DFT results

## WAl12 (space group Im-3)
r2SCAN results
reflectance (450 nm): 71 %
reflectance (550 nm): 69 %
reflectance (633 nm): 70 %
reflectance (650 nm): 70 %

## ordered Hf₀.₅Zr₀.₅O₂ (space group #7), defect pair of Hf-site Ta and a Zr vacancy defect (Ta_Hf–v_Zr), ordered alloy phase
HSE06 results
remark: some electrons of Ta_Hf–v_Zr(-7) may be the host's own; Ta_Hf–v_Zr(-7) may not be converged; Ta_Hf–v_Zr can rearrange into a lower defect; shallow levels aren't counted
lowest stable charge: -7 e